First-principles data

Compound & System & Functional & Remark & Migration barrier (one hop, over the second shortest distance, 3.11 Å) [eV] \\
\hline
β-gallium oxide & v(Ga) migration, -3 charge state & r2SCAN & not checked against measurements & 2.39 \\